Simulation summary

1. Sc4AsTe3 (space group I4/mmm, tetragonal): r2SCAN convex hull distance ΔE_hull 87 meV atom⁻¹, cohesive energy 4.58 eV/atom, density of states at the Fermi level 0.49 per eV per atom, unenhanced Sommerfeld coefficient γ 9.20 mJ/(mol K²), crystallographic density Dx 5.42 g/cm3, ΔEf with SOC -1.350 eV/atom
2. Ce2SiO4Te (space group Pbcm, orthorhombic): r2SCAN+U entropy of lattice vibrations at 50 K 20.8 J/(mol K), entropy of lattice vibrations at 100 K 63.2 J/(mol K), entropy of lattice vibrations at 200 K 138.4 J/(mol K), entropy of lattice vibrations at 298 K 195.2 J/(mol K), entropy of lattice vibrations at 600 K 315.2 J/(mol K), entropy of lattice vibrations at 1000 K 411.2 J/(mol K)
3. V4Al5 (space group I4/mmm): PBEsol+DMFT electronic specific heat coefficient Cel/T 17.856 mJ/(mol K²)
4. SrBiSbO6 (space group P-31c): r2SCAN entropy of lattice vibrations at 50 K 18.0 J/(mol K), entropy of lattice vibrations at 100 K 55.8 J/(mol K), entropy of lattice vibrations at 200 K 129.6 J/(mol K), entropy of lattice vibrations at 298 K 191.7 J/(mol K), entropy of lattice vibrations at 600 K 327.6 J/(mol K), entropy of lattice vibrations at 1000 K 437.4 J/(mol K)
5. EuPd2Ge (space group Pnma, orthorhombic): r2SCAN convex hull distance ΔE_hull 0.0 meV atom⁻¹, cohesive energy 4.36 eV/atom, density of states at the Fermi level 0.92 per eV per atom, unenhanced Sommerfeld coefficient γ 8.72 mJ/(mol K²), crystallographic density Dx 9.42 g/cm3
6. TaRu3 (space group I4/mmm): r2SCAN convex hull distance ΔE_hull 83 meV atom⁻¹, cohesive energy 6.90 eV/atom, density of states at the Fermi level 0.98 per eV per atom, unenhanced Sommerfeld coefficient γ 9.20 mJ/(mol K²), crystallographic density Dx 13.81 g/cm3, ΔEf with SOC -0.188 eV/atom
7. niobium(IV) sulfide (NbS2) (space group R-3m, rhombohedral), -1.2% biaxial strain in the (0001) plane: PBEsol+DMFT electronic specific heat coefficient Cel/T 4.668 mJ/(mol K²); vs experiment: unstrained NbS2 (2H, P63/mmc): Sommerfeld coefficient = 18 mJ/(mol K²) (approximate value)
8. In2TiO5 (space group Cmcm): r2SCAN molar heat capacity at constant volume at 50 K 24.0 J/(mol K), molar heat capacity at constant volume at 100 K 66.4 J/(mol K), molar heat capacity at constant volume at 200 K 124.8 J/(mol K), molar heat capacity at constant volume at 298 K 155.2 J/(mol K), molar heat capacity at constant volume at 600 K 185.6 J/(mol K), molar heat capacity at constant volume at 1000 K 194.4 J/(mol K)
9. LaCoCuSi2 (space group I-4m2, tetragonal): r2SCAN convex hull distance ΔE_hull 41 meV atom⁻¹, cohesive energy 4.97 eV/atom, density of states at the Fermi level 0.34 per eV per atom, unenhanced Sommerfeld coefficient γ 4.05 mJ/(mol K²), crystallographic density Dx 6.28 g/cm3
10. ErCuS2 (space group Pnma, orthorhombic): r2SCAN entropy of lattice vibrations at 50 K 18.0 J/(mol K), entropy of lattice vibrations at 100 K 50.0 J/(mol K), entropy of lattice vibrations at 200 K 101.2 J/(mol K), entropy of lattice vibrations at 298 K 136.8 J/(mol K), entropy of lattice vibrations at 600 K 203.6 J/(mol K), entropy of lattice vibrations at 1000 K 254.0 J/(mol K)
11. SrZn2SnSi (space group I4mm, tetragonal): r2SCAN convex hull distance ΔE_hull 60 meV atom⁻¹, cohesive energy 2.87 eV/atom, density of states at the Fermi level 0.18 per eV per atom, unenhanced Sommerfeld coefficient γ 2.10 mJ/(mol K²), crystallographic density Dx 5.57 g/cm3, ΔEf with SOC -0.333 eV/atom
12. Sc2Ga2Al3 (space group C2/m, monoclinic): r2SCAN convex hull distance ΔE_hull 52 meV atom⁻¹, cohesive energy 3.99 eV/atom, density of states at the Fermi level 0.45 per eV per atom, unenhanced Sommerfeld coefficient γ 7.42 mJ/(mol K²), crystallographic density Dx 4.13 g/cm3